{"formula": "Ir2RhTe6", "sg": "P-1", "xc": "DFT-r2SCAN", "cell volume (9 atoms) [Å³]": 228.3}
{"formula": "carborundum", "sg": "P42/mnm", "xc": "rSCAN", "volume of the unit cell (8 atoms) [Å³]": 85.55}
{"formula": "BaCuHfO4", "sg": "I4mm", "xc": "AM05", "cell volume V (14 atoms) [Å³]": 184.7}
{"formula": "SrNbWTe5", "sg": "P-1", "xc": "DFT-r2SCAN", "cell volume V (Z = 2) [Å³]": 509.6}
{"formula": "InLuPbS4", "sg": "Pnma", "xc": "DFT-r2SCAN", "unit cell volume [Å³]": 645.1, "number of formula units Z": 4}
{"formula": "Au2Cs3Br", "sg": "P4/mmm", "xc": "rMS-RPBEl", "unit cell volume [Å³]": 282.6, "number of atoms in the cell": 6}
{"formula": "SrCaMgAsBi", "sg": "Cmc21", "xc": "DFT (LDA)", "unit cell volume (20 atoms) [Å³]": 569.5}
{"formula": "Co2RuSi", "sg": "Fm-3m", "xc": "DFT-PBE", "remark": "doubtful", "conventional cell volume (16 atoms) [Å³]": 192.4}
{"formula": "Al2Ta3C2", "sg": "R-3m", "xc": "DFT-r2SCAN", "volume of the unit cell (hexagonal axes, 21 atoms) [Å³]": 294.2, "volume per atom [Å³]": 14.01}
{"formula": "Au2O3", "sg": "Fdd2", "xc": "SevenNet-0+D3(BJ) (machine-learned potential)", "cell volume (Z = 8) [Å³]": 540.1}
{"formula": "rock-salt ZnO", "sg": "Fm-3m", "xc": "PBE+D3(BJ)", "unit cell volume (8 atoms) [Å³]": 78.97}
{"formula": "WO3", "sg": "Pbca", "xc": "PET-OMat-S (machine-learned potential)", "remark": "doubtful", "cell volume V [Å³]": 459.1, "number of atoms in the cell": 32}
{"formula": "lanthanum disilicide", "sg": "P42/mmc", "xc": "DFT-r2SCAN", "unit cell volume (12 atoms) [Å³]": 261.8, "volume per atom [Å³]": 21.82}
{"formula": "Ba3B2Hf3O12", "sg": "P-62m", "xc": "r²SCAN+D3(BJ)-ATM", "cell volume V [Å³]": 283.7, "number of atoms in the cell": 20, "volume per atom [Å³]": 14.18}
{"formula": "InAuGe2O6", "sg": "R3", "xc": "DFT-r2SCAN", "unit-cell volume (hexagonal axes, 30 atoms) [Å³]": 321.0}
{"formula": "PdNi3Cr3", "sg": "P4/mmm", "xc": "DFT-r2SCAN", "unit cell volume (Z = 4) [Å³]": 345.0}
{"formula": "InAl3Mg2Se8", "sg": "R-3m", "xc": "PET-OMAD-S (machine-learned potential)", "volume of the unit cell (hexagonal axes) [Å³]": 963.0, "number of formula units Z": 3}
{"formula": "Nb3YC3", "sg": "P42/mnm", "xc": "DFT-r2SCAN", "cell volume [Å³]": 396.5, "number of atoms in the cell": 28, "volume per atom [Å³]": 14.16}
{"formula": "GaIn2P3", "sg": "Cmc21", "xc": "DFT (LDA)", "conventional cell volume [Å³]": 552.3, "number of formula units Z": 4}
{"formula": "LaTh3Zn2", "sg": "Fmm2", "xc": "PET-MAD-S 1.6 (machine-learned potential)", "unit-cell volume [Å³]": 653.3, "number of atoms in the cell": 24}
{"formula": "CdNa2Cl2Br2", "sg": "I4/mmm", "xc": "DFT-r2SCAN", "unit cell volume [Å³]": 405.1, "number of atoms in the cell": 14}
{"formula": "GeNb2O5", "sg": "P-1", "xc": "DFT-r2SCAN", "unit-cell volume (32 atoms) [Å³]": 373.4}
{"formula": "TiV2SiC4", "sg": "Pmm2", "xc": "DFT-PBEsol", "volume of the conventional unit cell (8 atoms) [Å³]": 90.69}
{"formula": "scandium oxyiodide", "sg": "R-3m", "xc": "r²SCAN+D4", "unit cell volume (hexagonal axes) [Å³]": 369.9, "number of formula units Z": 6, "volume per atom [Å³]": 20.55}